Computed values

With HSE06+D3, we obtain for a sheet of CdHgAsBr (Pmma) (1 layer) a cleavage energy E_cl of 0.27 J m⁻².
With r2SCAN+D3(BJ), we obtain for a 2D slab of orthorhombic SbAsTe3 (Pnma, No. 62) (1L nanosheet) a cleavage energy E_cl of 0.37 J m⁻².
Calculations on a 2D slab of rhombohedral Na2PdCl6 (R-3, No. 148) (1L nanosheet) with HSE06+D3 yield a cleavage energy E_cl of 0.18 J m⁻².
With rVV10, we obtain for a 2D slab of monoclinic NbFe2Te3 (P2_1/m, No. 11) (1L nanosheet) a cleavage energy E_cl of 0.46 J m⁻².
Calculations on a 2D slab of trigonal TiP2O6F2 (P-3m1, No. 164) (3-layer slab) with SevenNet-l3i5+D3(BJ) (machine-learned potential) yield a cleavage energy E_cl of 0.34 J m⁻².
With r2SCAN+D3(BJ), we obtain for a sheet of SnPtS2Se2 (C2/m) (2 layers) a cleavage energy E_cl of 0.38 J m⁻².
With r2SCAN+D3(BJ), we obtain for a 2D slab of monoclinic WMoS3Se (C2/m, No. 12) (2-layer slab) a cleavage energy E_cl of 0.48 J m⁻².
Calculations on a 2D slab of monoclinic ZrSn3Se8 (P2/m, No. 10) (1L nanosheet) with rVV10 yield a cleavage energy E_cl of 0.37 J m⁻².
Calculations on a 2D slab of rhombohedral Sn2PtS6 (R-3, No. 148) (2-layer slab) with rev-vdW-DF2 yield a cleavage energy E_cl of 0.30 J m⁻².
Calculations on a sheet of SnGeSSe3 (Cm) (2 layers) with r2SCAN+D3(BJ) yield a cleavage energy E_cl of 0.34 J m⁻².
With PET-OMat-S+D3(BJ) (machine-learned potential), we obtain for a 2D slab of orthorhombic WMoS2Se2 (Pmc2_1, No. 26) (1L nanosheet) a cleavage energy E_cl of 0.51 J m⁻².